DFT results

Formula; Symmetry; Method; Result
SiO2; P6322; r2SCAN; unit cell volume (Z = 4) 188.2 Å³
monoclinic Sb2Se3S; #8; r2SCAN+D3(BJ); "unit cell volume (24 atoms) 639.0 Å³; volume per atom 26.63 Å³"